DFT results

rhombohedral Fe3Ni (No. 166) by G₀W₀@PBEsol → excited-electron lifetime at 2 eV from one-shot GW on top of PBEsol 3.2 fs, electron inelastic mean free path at 2 eV (G0W0 on top of PBEsol) 1.1 nm, electron inelastic mean free path at 5 eV (G0W0 on top of PBEsol) 1.1 nm, quasihole lifetime at 2 eV from one-shot GW on top of PBEsol 2.9 fs, hole λ_inel (2 eV, G₀W₀ on PBEsol) 0.6 nm, majority-to-minority electron IMFP ratio λ↑/λ↓ at 2 eV from G₀W₀ with a PBEsol starting point 20.3